1. CsICl6 (R-3, rhombohedral): MS1 cell volume (hexagonal axes, Z = 3) 815.8 Å³
2. Ga-III (I4/mmm, tetragonal): r2SCAN meta-GGA cell volume 35.70 Å³, number of atoms in the cell 2